Simulation summary

Ba2SrS3 (P-3m1) / DFT (LDA) / unit cell volume: 176.4 Å³ / number of atoms in the cell: 6
rhombohedral AlAsPTl (R3m) / DFT-PBE / cell volume (hexagonal axes, 12 atoms): 311.8 Å³
monoclinic Cu2O3Ta (P2/c) / DFT-r2SCAN / volume of the conventional unit cell: 941.8 Å³ / number of atoms in the cell: 72
rhombohedral BiGaN2 (R-3m) / DFT-r2SCAN / unit cell volume (hexagonal axes, 12 atoms): 156.1 Å³
orthorhombic BaK3Mo2Nb2O12 (Fdd2) / DFT-PBEsol / unit cell volume: 2005 Å³ / number of formula units Z: 8 / volume per atom: 12.53 Å³
Lu15YO24 (C2) / DFT-r2SCAN / cell volume (Z = 2): 1117 Å³
tetragonal LaMg2Si2 (P4/mmm) / DFT-r2SCAN / unit cell volume: 108.2 Å³ / number of formula units Z: 1
monoclinic S4Se2Sn2Zr (C2/m) / rVV10 / unit cell volume (Z = 2): 446.0 Å³